hexagonal ReCaCN [P6_3mc] was studied in DFT-PBE, where its density equals 9.07 g/cm³, its signed distance to the hull of all other phases (positive above) equals 280 meV per atom, its cohesion energy equals 5.92 eV per atom and its electronic DOS g(EF) equals 0.07 per eV per atom.